hexagonal WZnN2 [P63/mmc] by r2SCAN → elastic tensor component C11 581 GPa, elastic tensor component C12 210 GPa, elastic tensor component C13 131 GPa, elastic tensor component C33 514 GPa, elastic tensor component C44 65.1 GPa
monoclinic La3NTeSe [P21/m] by r²SCAN+rVV10 → elastic tensor component C11 79.1 GPa, elastic tensor component C12 51.6 GPa, elastic tensor component C13 19.8 GPa, elastic tensor component C22 105 GPa, elastic tensor component C23 19.9 GPa, elastic tensor component C33 77.8 GPa
monoclinic Bi2AuSb2 [C2/m] by r²SCAN+rVV10 → elastic tensor component C11 108 GPa, elastic tensor component C12 21.6 GPa, elastic tensor component C13 27.7 GPa, elastic tensor component C22 107 GPa, elastic tensor component C23 65.7 GPa, elastic tensor component C33 86.0 GPa
orthorhombic Zn3AuRh2 [Cmmm] by r2SCAN → elastic tensor component C44 94.2 GPa, elastic tensor component C55 98.0 GPa, elastic tensor component C66 60.8 GPa
monoclinic Cu2BaF6 [P21/m] by r2SCAN → elastic tensor component C44 28.1 GPa, elastic tensor component C55 23.2 GPa, elastic tensor component C66 23.7 GPa, elastic tensor component C15 3.1 GPa, elastic tensor component C25 7.3 GPa, elastic tensor component C35 1.6 GPa
orthorhombic IrTaSe4 [Pmn21] by r²SCAN+rVV10 → elastic tensor component C44 4.1 GPa, elastic tensor component C55 18.2 GPa, elastic tensor component C66 47.1 GPa
triclinic Ag7YF12 [P-1] by r2SCAN → elastic tensor component C11 38.5 GPa, elastic tensor component C12 31.0 GPa, elastic tensor component C13 21.2 GPa, elastic tensor component C22 82.2 GPa, elastic tensor component C23 27.4 GPa, elastic tensor component C33 29.1 GPa
monoclinic CaSrBa2O4 [P2/m] by r2SCAN → elastic tensor component C11 144 GPa, elastic tensor component C12 55.1 GPa, elastic tensor component C13 55.2 GPa, elastic tensor component C22 141 GPa, elastic tensor component C23 56.3 GPa, elastic tensor component C33 157 GPa